Within SG4, La2Rh4ZnIn5 in Cmmm (remark: doubtful: it includes the strain energy of another functional's geometry) is found to have a formation energy of -0.46 eV/atom.

Within r2SCAN meta-GGA, AgAu$_2$Zn in Imm2, no. 44 is found to have a formation energy of -0.13 eV/atom.

AgCuHgSiS$_4$ in Pc, no. 7 was studied in r2SCAN meta-GGA, where its formation energy equals -0.46 eV/atom.

Within r2SCAN meta-GGA, Sr$_2$Cu$_3$P$_4$ in Ibam, no. 72 is found to have a formation energy of -0.73 eV/atom.

Zr$_3$Nb$_5$Si$_8$ in Pm, no. 6 was studied in PET-MAD-S 1.6 (machine-learned potential), where its formation energy equals -0.78 eV/atom.

TiNi$_{12}$ in I4/mmm, no. 139 was studied in r2SCAN meta-GGA, where its formation energy equals 0.02 eV/atom.

Cd4SnS5 in I4/mmm was studied in r2SCAN meta-GGA, where its formation energy equals -0.67 eV/atom.

Within r2SCAN+rVV10, SnTaS$_3$ in P$\bar{1}$, no. 2 is found to have a formation energy of -0.91 eV/atom.

Within r2SCAN+rVV10, Y$_3$CBi in Pm$\bar{3}$m, no. 221 is found to have a formation energy of -0.71 eV/atom.

YbPtSn in P$\bar{6}$2m, no. 189 was studied in r2SCAN meta-GGA, where its formation energy equals -1.05 eV/atom.

hcp Re was studied in r2SCAN meta-GGA, where its formation energy equals 0.00 eV/atom.

Within HSE06 hybrid DFT, ordered Ge$_{0.0625}$Si$_{0.9375}$C in P$\bar{4}$2m, no. 111 is found to have a formation energy of -0.23 eV/atom.

Within r2SCAN meta-GGA, Sc$_4$Ti$_2$N in I4/mmm, no. 139 is found to have a formation energy of -0.29 eV/atom.

LiCaAlF$_6$ in P$\bar{3}$1c, no. 163 was studied in r2SCAN+D3, where its formation energy equals -3.89 eV/atom.

Within N12, LaCuAg$_3$Si$_2$ in Amm2, no. 38 (remark: doubtful: it includes the strain energy of another functional's geometry) is found to have a formation energy of -0.39 eV/atom.

Within r2SCAN meta-GGA, Y$_6$CuZn$_5$ in Immm, no. 71 is found to have a formation energy of -0.35 eV/atom.

Within r2SCAN meta-GGA, Sc$_4$Co$_3$Au in P4/mmm, no. 123 is found to have a formation energy of -0.45 eV/atom.

Hf$_2$FeCu$_3$Al$_2$ in P3m1, no. 156 was studied in r2SCAN meta-GGA, where its formation energy equals -0.28 eV/atom.

PbYPuO$_6$ in P$\bar{3}$1c, no. 163 was studied in r2SCAN+U, where its formation energy equals -2.51 eV/atom.

CsPdO6I in P312 was studied in HSE06 hybrid DFT, where its formation energy equals -0.59 eV/atom.

Within r2SCAN meta-GGA, Li$_4$ScPu$_3$Se$_8$ in R$\bar{3}$m, no. 166 is found to have a formation energy of -1.77 eV/atom.

Within r2SCAN meta-GGA, AcReH$_9$ in P6$_3$/mmc, no. 194 is found to have a formation energy of -0.27 eV/atom.

Within RPBE, Sr2Co2O5 in Ima2 is found to have a formation energy of -1.66 eV/atom.

Within DFT (PBEsol), CdSnCl$_6$ in R$\bar{3}$, no. 148 is found to have a formation energy of -1.01 eV/atom.